Simulation summary

1. CoP (Pnma): PET-OMat, Reuss's bound at 300 K, on a structure that the potential relaxed and DFT didn't bulk modulus 178 GPa
2. triclinic Ca1 Mg1 O7 P2 (P1̄): r2SCAN bulk modulus 78 GPa
3. RbCuO (I4/mmm): r2SCAN bulk modulus 31 GPa
4. monoclinic La2 Mn1 Si2 (C2/m): r2SCAN bulk modulus 65 GPa